DFT results

KTl2NbO4 (#31)
functional: r2SCAN+rVV10
monolayer electron affinity: 1.71 eV
single-layer thickness (outermost atoms, center to center): 5.20 Å
basal spacing of the crystal: 7.62 Å
d_min (interlayer, atom to atom): 3.70 Å

Rb3GePSe7 (#2), Br_Se, Wyckoff position 2i (0.47, 0.48, 0.7), at the chemical potential limit that most favours the defect
functional: r2SCAN+rVV10 with HSE06 band edges
charge-state +1 formation energy (EF at the VB maximum): 0.10 eV
charge-state 0 formation energy (EF at the VB maximum): 0.92 eV
charge-state -1 formation energy (EF at the VB maximum): 2.32 eV

Li2MgGeTe4 (I-4)
functional: hybrid DFT (HSE06)
theoretical E_gap: 1.92 eV

delafossite CuAlO2 (R-3m), interstitial O
functional: r2SCAN with HSE06 band edges
0–0 transition energy for hole capture starting from charge state -1: 2.08 eV
reorganization energy for hole capture by the q = -1 defect: 0.43 eV
mean phonon energy Eph for capture of a hole by the -1 charge state: 45 meV
lower bound to the Huang-Rhys S factor for hole capture at a centre in charge state -1: 9.6
peak emission energy Eem for hole capture at charge -1 (if radiative): 1.65 eV

Ca2In2Bi3 (C2/m)
functional: DFT (r2SCAN)
separation of the closest pair of atoms: 3.029 Å

Ta4BC2 (#63)
functional: DFT (r2SCAN)
ρλ figure of merit along the worst transport axis: 24.0 ×10⁻¹⁶ Ω m²

HgAsP (P3m1)
functional: r2SCAN + SOC
remark: The undoped crystal's own electrons and holes change the coefficient by 10 μV/K or more up to 10¹⁹ per cm³ at 600 K and up to 10¹⁹ at 900 K, and the second set's often at heavier doping and lower temperature too. Those values, of which some even have their sign reversed, hang on the gap, and on giving electrons and holes the same relaxation time. r2SCAN usually makes a gap too narrow. HSE06 gives these bands a gap of 0.61 eV
σ/τ at zero doping and T = 300 K: 0.0010 ×10¹⁸ per Ω m s
σ/τ at zero doping and T = 600 K: 0.21 ×10¹⁸ per Ω m s
σ/τ at zero doping and T = 900 K: 1.6 ×10¹⁸ per Ω m s

LaNiO2 (P4/mmm)
functional: PBEsol+SOC
average DOS within approximately ±0.2 eV of the Fermi level: 0.323 states/eV per atom
maximum spin magnetic moment on a single atom: 0.083 μ_B
largest absolute orbital contribution to an atom's magnetic moment: 0.015 μ_B

C12H8B2I2 (#12)
functional: hybrid DFT (HSE06)
theoretical E_gap: 2.36 eV

Zr2CoP (P21/m), neutral Co vacancy, Co-rich
functional: DFT (r2SCAN)
unrelaxed defect formation energy: 1.26 eV
net magnetic moment change Δμ: 0.1 μ_B

VRh4Pt2 (#12)
functional: DFT (r2SCAN)
average partial charge on vanadium by Bader partitioning: 1.37 e
average partial charge on rhodium by Bader partitioning: -0.07 e
average partial charge on platinum by Bader partitioning: -0.54 e

La12Co6Ni (#204)
functional: r2SCAN + SOC
Co orbital moment for magnetization along the c axis: 0.041 μ_B
orbital magnetic moment of cobalt with spins along the b axis: 0.043 μ_B

Pd7SnSi2 (#139)
functional: DFT (r2SCAN)
ρλ figure of merit along the worst transport axis: 14.7 ×10⁻¹⁶ Ω m²

SnNb6S8 (#147)
functional: DFT (r2SCAN)
N(EF) with SOC: 0.14 per eV per atom

FeIn2TeO8 (#65)
functional: r2SCAN+U
net magnetic moment μ: 0.00 μ_B/atom

hexagonal ReB2, (10-10) slab, terminated by ReB2 over ReB2
functional: DFT (r2SCAN)
Re surface-atom displacement along the outward normal, referenced to the slab center: -0.15 Å
B surface-atom displacement along the outward normal, referenced to the slab center: -0.15 Å

BaLaSe2 (#166)
functional: r2SCAN+rVV10
reflectance at a wavelength of 450 nm: 10 %
reflectance at a wavelength of 550 nm: 6 %
reflectance at a wavelength of 633 nm: 13 %
reflectance at a wavelength of 650 nm: 14 %

TaTiC2 (#59)
functional: DFT (r2SCAN)
electron-phonon coupling parameter: 0.518
electron mean free path (EMFP) at 300 K: 6.378 nm

MgZnZr6O2 (#225)
functional: DFT (r2SCAN)
average DOS within approximately ±0.4 eV of the Fermi level: 0.897 states/eV per atom
ω_max(Γ) of the simulation cell: 480.7 cm^-1

HgSe (#154), ε_[1-100] = -0.75%, uniaxial
functional: hybrid DFT (HSE06)
cell length a: 4.513 Å
lattice parameter c: 9.938 Å
crystal density: 7.909 g/cm3
⟨dNN⟩: 2.486 Å
shortest Se–X distance (X in the first shell): 2.486 Å
maximum distance from Se to its first-shell neighbors: 2.487 Å
measured: unstrained HgSe (tiemannite, F-43m): density = 8.26 g/cm³ (given as specific gravity of mineral)

Mn23B6 (#225)
functional: DFT (r2SCAN)
remark: the magnetic order is undecided
largest site-resolved magnetic moment: 3.58 μ_B
saturation magnetization: 0.24 T
modulus of the electron spin polarization P(EF): 35 %

Al9CrO12(BO3)2 (#1)
functional: r2SCAN+U
paramagnetic Curie temperature θp: -1.8 K

Li2GeO3 (#36), V_Li
functional: r2SCAN with HSE06 band edges
remark: further charges may be stable
300 K emission peak width (FWHM) for capture of a CBM electron by the 0 charge state: 0.71 eV

W2N (P63/mmc), +1.6% biaxial strain in the (0001) plane
functional: DFT (r2SCAN)
(0001) out-of-plane strain: -0.905 %

CsNa2InCl6 (#146)
functional: DFT (PBEsol)
average electron effective mass: 0.71 mₑ

Fe6InGaB (#174)
functional: DFT (r2SCAN)
average DOS within approximately ±0.4 eV of the Fermi level: 0.491 states/eV per atom
spin polarization around the Fermi energy: -60.84 %
maximum spin magnetic moment on a single atom: 2.763 μ_B
orbital magnetic moment of the most magnetic element: 0.066 μ_B
excess enthalpy over a mechanical mixture of P-62m Fe6Ga2B and P-62m Fe6In2B: 19.75 meV atom⁻¹

AcLuTe3 (#63)
functional: HISS
incompressibility: 52 GPa

Ti4Rh4Sb3As (#215)
functional: LAK
average electron effective mass: 0.68 mₑ

Ba3MgSb2O9 (P63/mmc), (10-10) surface, ending in half a plane of Ba2Mg2 over O, from the bulk band edges
functional: DFT (r2SCAN)
surface ionization potential (IP): 4.62 eV

Rb2CaH4 (#139)
functional: DFT (r2SCAN)
theoretical E_gap: 3.77 eV

Ba2SrBN3 (#123), electrons
functional: r2SCAN + SOC
remark: The undoped crystal's own electrons and holes change the coefficient by 10 μV/K or more up to 10¹⁸ per cm³ at 900 K, and the second set's often at heavier doping and lower temperature too. Those values hang on the gap, and on giving electrons and holes the same relaxation time. r2SCAN usually makes a gap too narrow
maximum power factor divided by relaxation time at 300 K: 8.9 ×10¹⁰ W/(m K² s)
maximum power factor divided by relaxation time at 600 K: 28 ×10¹⁰ W/(m K² s)
maximum power factor divided by relaxation time at 900 K: 54 ×10¹⁰ W/(m K² s)

MgMn2Ga2 (#127)
functional: r2SCAN + SOC
spin-only saturation magnetization μ₀M_s: 1.00 T